{"compound": "Li2PdSe2", "space_group": "Cmc21", "method": "r2SCAN meta-GGA", "unit cell volume (20 atoms) [Å³]": 392.0}
{"compound": "AgAl5S8", "space_group": "F-43m", "method": "r²SCAN+rVV10", "cell volume V [Å³]": 1028, "number of formula units Z": 4}
{"compound": "Y5Mn3Sb8", "space_group": "R-3m", "method": "MACE-MPA-0 (machine-learned potential)", "unit cell volume (hexagonal axes) [Å³]": 1317, "number of atoms in the cell": 48}
{"compound": "SmNi2Ge2", "space_group": "I4/mmm", "method": "r2SCAN meta-GGA", "unit cell volume (10 atoms) [Å³]": 163.4}
{"compound": "Mg4HfSiO8", "space_group": "F-43m", "method": "MACE-MPA-0 (machine-learned potential)", "volume of the conventional unit cell [Å³]": 605.5, "number of atoms in the cell": 56}
{"compound": "GaAl3N3P", "space_group": "Cm", "method": "DFT-LDA", "unit cell volume [Å³]": 200.6, "number of atoms in the cell": 16, "volume per atom [Å³]": 12.54}
{"compound": "SrTa2Sb2O11", "space_group": "Cm", "method": "HSE06 hybrid DFT", "unit cell volume [Å³]": 495.8, "number of formula units Z": 2}
{"compound": "GaAl2P3", "space_group": "I-4m2", "method": "DFT (PBEsol)", "unit-cell volume [Å³]": 244.2, "number of formula units Z": 2}
{"compound": "Dy2PtSi3", "space_group": "Fmmm", "method": "r2SCAN meta-GGA", "volume of the conventional unit cell (Z = 8) [Å³]": 928.3}
{"compound": "Sr2BiSbO2S3", "space_group": "P1", "method": "MACE-MPA-0 (machine-learned potential)", "unit-cell volume [Å³]": 206.6, "number of formula units Z": 1}
{"compound": "Sr3CaS4", "space_group": "Pm-3m", "method": "rev-vdW-DF2", "volume of the unit cell (8 atoms) [Å³]": 212.6}
{"compound": "Pb6Fe2O9", "space_group": "I4/mmm", "method": "r²SCAN+U", "conventional cell volume [Å³]": 650.4, "number of formula units Z": 2}